| crystal | symmetry | case | functional | result |
|---|---|---|---|---|
| FeNi3S4 | P-43m, No. 215 | - | PBEsol+DMFT | electronic heat capacity coefficient 25.616 mJ/(mol K²) |
| Cu4MoO5 | Cm, No. 8 | - | PET-MAD, harmonic, at constant volume, on a structure that the potential relaxed and DFT didn't | MLIP harmonic CV(298 K) 195 J/(mol K) |
| Au2Zn | Cmcm, No. 63 | - | r2SCAN | ΔE_hull 11 meV/atom; cohesive energy 2.94 eV/atom; DOS at the Fermi level 0.23 per eV per atom; γ_bare 1.62 mJ/(mol K²); calculated density 15.57 g/cm^3; formation energy with SOC -0.176 eV/atom |
| Hf2ZnGa | P4/mmm | - | r2SCAN | ΔE_hull 101 meV/atom; cohesive energy 4.60 eV/atom; DOS at the Fermi level 0.63 per eV per atom; γ_bare 5.96 mJ/(mol K²); calculated density 11.44 g/cm^3; formation energy with SOC -0.337 eV/atom |
| Ba2SrIrO6 | C2/m | - | r2SCAN | CV,m at 50 K 61 J/(mol K); CV,m at 100 K 115 J/(mol K); CV,m at 200 K 176 J/(mol K); CV,m at 298 K 206 J/(mol K); CV,m at 600 K 236 J/(mol K); CV,m at 1000 K 244 J/(mol K) |
| MoRu3 | P6_3/mmc, No. 194 | in the MoCo3 lattice | PBEsol+DMFT | electronic heat capacity coefficient 8.500 mJ/(mol K²) |
| B2Ba2MgO6 | R-3m, No. 166 | - | r2SCAN | vib. entropy (50 K) 18 J/(mol K); vib. entropy (100 K) 60 J/(mol K); vib. entropy (200 K) 145 J/(mol K); vib. entropy (298 K) 213 J/(mol K); vib. entropy (600 K) 364 J/(mol K); vib. entropy (1000 K) 493 J/(mol K) |
| AsCo3P2Sc6 | C2, No. 5 | at p = 7.5 GPa | PBEsol+DMFT | electronic heat capacity coefficient 24.92 mJ/(mol K²) |
| Al2OSi | I-42d, No. 122 | - | r2SCAN | CV,m at 50 K 12.8 J/(mol K); CV,m at 100 K 32.8 J/(mol K); CV,m at 200 K 66.0 J/(mol K); CV,m at 298 K 81.2 J/(mol K); CV,m at 600 K 94.4 J/(mol K); CV,m at 1000 K 98.0 J/(mol K) |
| Cu2O3 | Ia-3, No. 206 | - | r2SCAN | vib. entropy (50 K) 4.5 J/(mol K); vib. entropy (100 K) 21.0 J/(mol K); vib. entropy (200 K) 61.0 J/(mol K); vib. entropy (298 K) 96.0 J/(mol K); vib. entropy (600 K) 172.0 J/(mol K); vib. entropy (1000 K) 233.0 J/(mol K) |
| AlB4P4Sb | Imm2, No. 44 | - | PBEsol | lowest zone-center optical phonon frequency (negative if imaginary) 106.6 cm-1; mean coefficient of linear thermal expansion at T = 300 K 2.307 ×10⁻⁶ K⁻¹; mean Gruneisen parameter ⟨γ⟩ (300 K) 0.448; Cp at 300 K 173.5 J/(mol K); standard entropy at 298.15 K 158.7 J/(mol K) |
| GeHf | Fm-3m, No. 225 | - | r2SCAN | mass-specific heat capacity at 300 K 0.191 J/(g K); electronic contribution to the heat capacity 0.2 J/(mol K) |